Task: estimate the r²SCAN+rVV10 result for Nd5InTe4 (I4/m).
Answer: cell volume V 642.8 Å³ and number of atoms in the cell 20

Q: What does HSE06 give for monoclinic Y2ScN3 (C2/m)?
A: The volume of the conventional unit cell (Z = 4) is 323.0 Å³ and the volume per atom is 13.46 Å³.

Q: What does SevenNet-l3i5 (machine-learned potential) give for SnGe3Se4 (Cm)?
A: The unit cell volume (16 atoms) is 404.7 Å³.

Q: What does r²SCAN give for YGe3N5 (Pna21)?
A: The volume of the conventional unit cell is 451.1 Å³ and the number of formula units Z is 4.

Task: estimate the SOGGA result for tetragonal YSc2InN4 (P4/mmm).
Answer: unit-cell volume (8 atoms) 98.72 Å³

Task: estimate the GFN1-xTB (tight binding) result for rock salt PbSe (Fm-3m).
Answer: unit cell volume 207.8 Å³ and number of formula units Z 4

Q: What does r²SCAN+rVV10 give for hexagonal NiHfS2 (P63mc)?
A: The unit-cell volume (Z = 2) is 132.5 Å³.

Q: What does GGA-PBE give for GdGaAl (P63/mmc)?
A: The conventional cell volume is 254.9 Å³, the number of atoms in the cell is 12 and the volume per atom is 21.24 Å³.

Q: What does rigid-ion Morse (force field) give for orthorhombic SrZrO3 (Pnma)?
A: The unit cell volume is 280.5 Å³ and the number of formula units Z is 4.

Q: What does GGA-PBEsol give for rhombohedral ScIn3Te6 (R3)?
A: The cell volume V (hexagonal axes, Z = 3) is 941.4 Å³ and the volume per atom is 31.38 Å³.

Q: What does GGA-PBEsol give for tetragonal AgAlSi (P4/nmm)?
A: The unit cell volume is 100.5 Å³ and the number of formula units Z is 2.

Q: What does GGA-PBEsol give for tetragonal TaTiSi (P4/nmm)?
A: The unit cell volume (6 atoms) is 97.39 Å³.

Task: estimate the GGA-PBEsol result for cubic K2SrPbI6 (Fm-3m).
Answer: cell volume V 1990 Å³ and number of atoms in the cell 40

Q: What does SevenNet-l3i5+D3(BJ) (machine-learned potential) give for ferroelectric LiNbO3 (R3c)?
A: The volume of the conventional unit cell (hexagonal axes, Z = 6) is 323.0 Å³.

Q: What does r²SCAN+rVV10 give for PbSe3 (P21/m)?
A: The cell volume V (8 atoms) is 236.2 Å³.

Q: What does HISS give for orthorhombic PdSe2F (C2221)?
A: The conventional cell volume is 301.6 Å³ and the number of atoms in the cell is 16.